Simulation summary

According to r2SCAN meta-GGA, the Ni-Fe-Cu compound Ni₃Fe₂Cu₃ (Cmmm, no. 65) has a cell volume of 180.6 Å³ and a number of atoms in the cell of 16.
At the GGA-PBE level, CaCuGeSe₃ (P6̄, no. 174) shows a cell volume (6 atoms) of 144.0 Å³ and a volume per atom of 24.00 Å³.
According to PET-OMat-S (machine-learned potential), CuVS2 (P-3m1) (remark: not the ground state) has a volume of the unit cell of 60.33 Å³, a number of atoms in the cell of 4 and a volume per atom of 15.08 Å³.
According to Stillinger-Weber (force field), Zn₄Se₂TeS (Pm, no. 6) has a conventional cell volume (8 atoms) of 188.7 Å³.
At the GGA-PBEsol level, zirconium hafnium nitride (ZrHfN₂) (P3m1, no. 156) shows a cell volume V of 138.8 Å³, a number of formula units Z of 3 and a volume per atom of 11.57 Å³.
According to PET-MAD-S 1.6 (machine-learned potential), zirconium zinc antimonide (Zr₄ZnSb) (P4/mcc, no. 124) has a conventional cell volume (12 atoms) of 259.0 Å³.
According to GGA-PBEsol, LiAlC₄N₄ (P4̄3m, no. 215) has a conventional cell volume (Z = 1) of 209.7 Å³.
At the r²SCAN+rVV10 level, neodymium aluminum selenide (Nd₃AlSe₆) (Cmc2₁, no. 36) shows a volume of the unit cell (40 atoms) of 1114 Å³ and a volume per atom of 27.86 Å³.
According to r2SCAN meta-GGA, barium aluminum fluoride (BaAlF₅) (P2₁/m, no. 11) has a unit cell volume of 196.0 Å³ and a number of formula units Z of 2.
According to HSE06 hybrid DFT, lanthanum iridium gallium silicide (LaIrGaSi) (Cmcm, no. 63) has a volume of the unit cell of 324.1 Å³, a number of formula units Z of 4 and a volume per atom of 20.26 Å³.
At the GGA-PBE level, HfO2 (P42/nmc) shows a volume of the unit cell (Z = 2) of 67.97 Å³.
At the r2SCAN meta-GGA level, SnGe2SiTe4S4 (P2) shows a unit cell volume of 374.2 Å³ and a number of formula units Z of 1.
According to r²SCAN+U, cesium potassium cerium bromide (CsK₂CeBr₆) (P2₁/c, no. 14) has a volume of the conventional unit cell of 829.6 Å³, a number of formula units Z of 2 and a volume per atom of 41.48 Å³.
At the r2SCAN meta-GGA level, TiNb2ON4 (Cmcm) shows a cell volume V (Z = 4) of 400.0 Å³.
At the GGA-PBEsol level, YKSTe (R3m, no. 160) shows a conventional cell volume (hexagonal axes, Z = 3) of 356.2 Å³.
At the GGA-PBE level, barium copper sulfide (Ba₂CuS₃) (P6̄, no. 174) shows a unit-cell volume of 213.4 Å³ and a number of atoms in the cell of 6.
According to GGA-PBEsol, the Cr-Co-Pd compound CrCoPd₆ (P4/mmm, no. 123) (remark: not the ground state) has a cell volume of 111.8 Å³ and a number of atoms in the cell of 8.
According to PET-OMat-S (machine-learned potential), indium aluminum nitride (In₂Al₅N₇) (I4̄m2, no. 119) has a cell volume (28 atoms) of 336.6 Å³.
At the PET-OMat-S (machine-learned potential) level, SnCdGe₂Sb₄ (Cm, no. 8) shows a unit cell volume of 522.2 Å³, a number of formula units Z of 2 and a volume per atom of 32.64 Å³.
According to r2SCAN meta-GGA, Ti3Nb2Zn3 (Immm) has a volume of the conventional unit cell (Z = 2) of 258.7 Å³.
At the r2SCAN meta-GGA level, La₄GaCBi (Cmcm, no. 63) shows a unit-cell volume (Z = 4) of 866.9 Å³.
According to GGA-PBEsol, cesium manganese vanadium chloride (CsMnVCl₆) (P312, no. 149) has a unit cell volume of 266.9 Å³, a number of formula units Z of 1 and a volume per atom of 29.66 Å³.
At the PET-OMat-S+D3(BJ) (machine-learned potential) level, ScSF (Pnma, no. 62) shows a cell volume V of 191.9 Å³ and a number of atoms in the cell of 12.
At the PBE+D3(BJ) level, cadmium mercury iodide (CdHgI₄) (P4̄m2, no. 115) shows a volume of the unit cell of 241.5 Å³ and a number of atoms in the cell of 6.